Compound	Symmetry	Case	Theory	Remark	Result
Co2Si-type distrontium germanide	-	free carriers (electrons)	r2SCAN+SOC	The undoped crystal's own electrons and holes change the coefficient by 10 μV/K or more up to 10¹⁹ per cm³ at 900 K, and the second set's often at heavier doping and lower temperature too. Those values hang on the gap, and on giving electrons and holes the same relaxation time. r2SCAN usually makes a gap too narrow	S at carrier concentration 1e+18 cm⁻³ and T = 300 K -355 μV K⁻¹; S at carrier concentration 1e+19 cm⁻³ and T = 300 K -171 μV K⁻¹; S at carrier concentration 1e+20 cm⁻³ and T = 300 K -52 μV K⁻¹
cubic Dy-Pd-Bi compound DyPdBi	F-43m, No. 216	-	r2SCAN meta-GGA	without LO-TO splitting	maximum zone-center phonon frequency (no LO-TO splitting) 138 1/cm
orthorhombic Y-Pd-Al compound YPd2Al4	Pnma, No. 62	-	r2SCAN meta-GGA	-	unscreened intraband plasma energy 4.45 eV; minimum principal-axis bare plasma energy ħω_p,min 2.25 eV; lowest-energy plasmon 15.85 eV; quasi-static Q_LSPR (−ε1/ε2) at 633 nm 0.27; solar absorptance of an opaque sample 39 %; VLT (10 nm film) 33 %
Ca2MnGaO5	Ima2	(100) surface, ending in O over Ca and, on the other side, ending in GaO over O	r2SCAN meta-GGA	-	average surface energy 1.57 J m⁻²; average of the principal surface stresses (mean of both faces, tension positive) 0.5 N/m
rhombohedral ordered TlBa0.5Ca0.5I3	R3, No. 146	-	r2SCAN+rVV10	-	E_f -1.41 eV/atom
Co2Si (001) [Pnma]/CdSe (110) [F-43m]	-	-	r2SCAN+rVV10	this method failed a lab check: work of separation	interface separation energy 1.59 J m⁻²
tetragonal Y-Zn-Sn compound YZn2Sn	P4/mmm, No. 123	-	r2SCAN meta-GGA	-	per-atom electron population of the occupied Sn(5p) states 3.3; tin 5p band centre (filled states only, Fermi level at zero) -2.90 eV
Ca7Pt2Au2	Imm2	-	r2SCAN meta-GGA	-	average volume per atom 27.1 A^3/atom
rhombohedral potassium lutetium chloride K3LuCl6	R-3, No. 148	-	HSE06 hybrid DFT	-	theoretical electronic band gap 6.67 eV
monoclinic zinc diphosphide	-	Al_{P}	the study of a defect (r2SCAN, against HSE06's band edges)	-	defect formation energy (DFE) with EF at the center of the band gap, under defect-favoring growth conditions 1.82 eV
ZrSe3 on WSi2N4	-	-	HSE06 with r2SCAN's spin-orbit shift	-	theoretical band gap Eg of the bottom layer 2.730 eV; theoretical band gap Eg of the top layer 1.222 eV
orthorhombic KLaGe2O6	Imm2, No. 44	-	GGA-PBEsol	-	lowest zone-centre optic mode frequency (negative when imaginary) 34.90 1/cm